Calculated properties

A nitrogen-on-selenium substitution in B₂BaSe₄ (space group Cc) (4a (0.31, 0.05, 0.79), allowed μi giving the lowest defect ΔHf) was studied in r2SCAN+rVV10 with HSE06 band edges (remark: further charges may be stable), where its defect formation energy of the +1 charge state for EF at the valence band edge equals 2.67 eV, its defect formation energy of the 0 charge state for EF at the valence band edge equals 2.62 eV and its defect formation energy of the -1 charge state for EF at the valence band edge equals 3.57 eV.

Within r2SCAN+rVV10 with HSE06 band edges, a nitrogen-on-selenium substitution in Cd₂SeTe₂Zn (space group Cmc2₁) (under the most favorable growth conditions for the defect) is found to have a defect formation energy of the 0 charge state for EF at the valence band edge of 2.80 eV and a defect formation energy of the -1 charge state for EF at the valence band edge of 2.86 eV.

An oxygen-on-phosphorus substitution in P₄Sr₃ (space group Fdd2) (16b (0.09 0.17 0.99), allowed μi giving the lowest defect E_form) was studied in r2SCAN+rVV10 with HSE06 band edges (remark: further charges may be stable), where its defect formation energy of the +1 charge state for EF at the valence band edge equals 1.20 eV and its defect formation energy of the -1 charge state for EF at the valence band edge equals 2.61 eV.

Within r2SCAN+rVV10 with HSE06 band edges, Te on Sb's site in Sr2MgSb2 (space group Cmc21) (site 4a at 0 0.44 0.79, in the growth that favours it most) is found to have a defect formation energy of the +1 charge state for EF at the valence band edge of -0.31 eV and a defect formation energy of the 0 charge state for EF at the valence band edge of 1.03 eV.

P on S's site in SrS2 (space group I4/mcm) (in the growth that favours it most) was studied in r2SCAN with HSE06 band edges (remark: further charges may be stable), where its defect formation energy of the +1 charge state for EF at the valence band edge equals 3.61 eV, its defect formation energy of the 0 charge state for EF at the valence band edge equals 3.46 eV and its defect formation energy of the -1 charge state for EF at the valence band edge equals 4.22 eV.